crystal & space group & method & result \\
\hline
cubic Cs8Te3 & #221 & DFT-r2SCAN & cell volume V (Z = 1) 746.3 Å³; volume per atom 67.85 Å³ \\
Sr3AuIn3 & C2/m & DFT-r2SCAN & cell volume V 892.4 Å³; number of atoms in the cell 28; volume per atom 31.87 Å³ \\
monoclinic Pd5Ge2 & #15 & DFT-r2SCAN & cell volume V 430.6 Å³; number of atoms in the cell 28; volume per atom 15.38 Å³ \\
tetragonal Y2Zn2Cd & #127 & DFT-r2SCAN & cell volume V 226.2 Å³; number of atoms in the cell 10; volume per atom 22.62 Å³ \\
hexagonal LuSc & #187 & r2SCAN+D3(BJ)-ATM & cell volume V (Z = 1) 53.05 Å³; volume per atom 26.53 Å³ \\
tetragonal CaRuO2Se & #123 & PET-OMat-S (machine-learned potential) & cell volume V (5 atoms) 81.57 Å³; volume per atom 16.31 Å³ \\
hexagonal Zr3B2 & #194 & DFT-r2SCAN & cell volume V (20 atoms) 312.4 Å³ \\
tetragonal Y3In & #123 & DFT-r2SCAN & cell volume V 121.3 Å³; number of formula units Z 1; volume per atom 30.31 Å³ \\
MnSb2F8 & P21/c & PBE+U & cell volume V (Z = 2) 388.7 Å³ \\
cubic copper nitride (Cu3N) & #221 & DFT-PBEsol & cell volume V (Z = 1) 53.64 Å³; volume per atom 13.41 Å³ \\
rhombohedral Nb3Mo3Al2 & #155 & revTPSS & cell volume V (hexagonal axes) 385.0 Å³; number of formula units Z 3 \\
famatinite-type Cu3SbSe4 & - & OFR2 & cell volume V 356.2 Å³; number of formula units Z 2; volume per atom 22.26 Å³ \\
monoclinic GeSiCSn & #8 & PET-OMat-S (machine-learned potential) & cell volume V 311.0 Å³; number of formula units Z 4 \\
rhombohedral KLi2Cu3P2 & #166 & DFT-r2SCAN & cell volume V (hexagonal axes, Z = 3) 420.5 Å³ \\
Heusler Ni2MnSn & #225 & BLYP & cell volume V (Z = 4) 234.1 Å³; volume per atom 14.63 Å³ \\
monoclinic KRhSeS & #12 & DFT-PBEsol & cell volume V (16 atoms) 337.2 Å³; volume per atom 21.08 Å³ \\